Calculated properties

CaY₃Ag₄ (P4/mmm, No. 123); r2SCAN; ε″ (interband, 0.5 eV): 70; ε″ (interband, 0.75 eV): 39; ε″ (interband, 1 eV): 15; ε″ (interband, 1.25 eV): 8.6; ε″ (interband, 1.5 eV): 5.1; ε″ (interband, 2 eV): 4.3
LuCu₂ (Imma, No. 74); r2SCAN; ε″ (interband, 0.5 eV): 88; ε″ (interband, 0.75 eV): 60; ε″ (interband, 1 eV): 47; ε″ (interband, 1.25 eV): 32; ε″ (interband, 1.5 eV): 24; ε″ (interband, 2 eV): 13
Ba₃La₃YSe₈ (R3̄m, No. 166); r2SCAN+rVV10; ε″ (interband, 0.5 eV): 1.4; ε″ (interband, 0.75 eV): 3.9; ε″ (interband, 1 eV): 1.1; ε″ (interband, 1.25 eV): 0.64; ε″ (interband, 1.5 eV): 0.58; ε″ (interband, 2 eV): 0.85
Ni₂Pt₂Cu (Immm, No. 71); r2SCAN; ε″ (interband, 0.5 eV): 93; ε″ (interband, 0.75 eV): 79; ε″ (interband, 1 eV): 63; ε″ (interband, 1.25 eV): 43; ε″ (interband, 1.5 eV): 33; ε″ (interband, 2 eV): 21
Mg2IrAg2 (I4/mmm); r2SCAN; ε″ (interband, 3 eV): 8.3; ε″ (interband, 5 eV): 4.3
TaNiPtCu (I-4m2); r2SCAN; ε″ (interband, 3 eV): 21; ε″ (interband, 5 eV): 9.2
Ni5Ir (Cmmm); r2SCAN; ε″ (interband, 0.5 eV): 122; ε″ (interband, 0.75 eV): 71; ε″ (interband, 1 eV): 49; ε″ (interband, 1.25 eV): 43; ε″ (interband, 1.5 eV): 36; ε″ (interband, 2 eV): 25
Gd₃CoNi (C2/m, No. 12); r2SCAN; ε″ (interband, 0.5 eV): 62; ε″ (interband, 0.75 eV): 42; ε″ (interband, 1 eV): 30; ε″ (interband, 1.25 eV): 28; ε″ (interband, 1.5 eV): 25; ε″ (interband, 2 eV): 18
CePt (Cmcm); r2SCAN; ε″ (interband, 0.5 eV): 32; ε″ (interband, 0.75 eV): 21; ε″ (interband, 1 eV): 15; ε″ (interband, 1.25 eV): 12; ε″ (interband, 1.5 eV): 10; ε″ (interband, 2 eV): 13
TiRhIrCu (F-43m); r2SCAN; ε″ (interband, 3 eV): 24; ε″ (interband, 5 eV): 8.7
CaAu₂Zn₃ (C2/m, No. 12); r2SCAN; ε″ (interband, 0.5 eV): 130; ε″ (interband, 0.75 eV): 85; ε″ (interband, 1 eV): 53; ε″ (interband, 1.25 eV): 34; ε″ (interband, 1.5 eV): 23; ε″ (interband, 2 eV): 12
CaMgAg₂ (R3̄m, No. 166); r2SCAN; ε″ (interband, 0.5 eV): 72; ε″ (interband, 0.75 eV): 27; ε″ (interband, 1 eV): 18; ε″ (interband, 1.25 eV): 10; ε″ (interband, 1.5 eV): 6.8; ε″ (interband, 2 eV): 7.5
AgAu₁₅In₄ (P4/mmm, No. 123); r2SCAN; ε″ (interband, 3 eV): 6.6; ε″ (interband, 5 eV): 4.8
BaLa₅Ag₆ (Cmmm, No. 65); r2SCAN; ε″ (interband, 3 eV): 7.0; ε″ (interband, 5 eV): 6.6
Sc2RuAu (P4/mmm); r2SCAN; ε″ (interband, 0.5 eV): 58; ε″ (interband, 0.75 eV): 36; ε″ (interband, 1 eV): 18; ε″ (interband, 1.25 eV): 16; ε″ (interband, 1.5 eV): 16; ε″ (interband, 2 eV): 9.9
Y₂Ni (Pnma, No. 62); r2SCAN; ε″ (interband, 3 eV): 13; ε″ (interband, 5 eV): 5.3